formula; space group; case; method; tin isomer shift referenced to SnO2 or CaSnO3 [mm/s]; tin quadrupole splitting Δ [mm/s]; EFG tensor eigenvalue Vzz for Sn [×10²¹ V/m²]; electric field gradient asymmetry η at the tin nucleus
InSnF3; P2_1/m; 119Sn Mössbauer resonance; r²SCAN+rVV10; 3.13; 2.05; -24.7; 0.03
La12Fe6Sn; Im-3; 119Sn Mössbauer resonance; r2SCAN meta-GGA; 1.83; -0.16; 1.81; 0.63
Ca3RhIn3Sn2; P-62m; 119Sn Mössbauer resonance; r2SCAN meta-GGA; 1.99; 1.82; -22.0; 0.00
SnP4O11; P2_1/c; 119Sn Mössbauer resonance; r2SCAN meta-GGA; 4.55; -0.68; 7.54; 0.71
Ti3Ga2Sn; Cmmm; 119Sn Mössbauer resonance; r2SCAN meta-GGA; 1.64; 1.39; -16.8; 0.13
LaNbSn3; P6_3/mmc; 119Sn Mössbauer resonance; r2SCAN meta-GGA; 1.93; -0.79; 9.45; 0.20
La5In2Sn2; Cmce; 119Sn Mössbauer spectrum; r2SCAN meta-GGA; 1.89; -1.27; 15.3; 0.17
Y2IrSn; P21/m; 119Sn Mössbauer spectrum; r2SCAN meta-GGA; 1.86; -1.17; 14.0; 0.24
Mg8Ag2Sn; Imm2; 119Sn Mössbauer resonance; r2SCAN meta-GGA; 2.00; -0.27; 3.09; 0.50
Hf2Co2Sn; P4/mbm; 119Sn Mössbauer spectrum; r2SCAN meta-GGA; 1.46; -0.89; 10.8; 0.00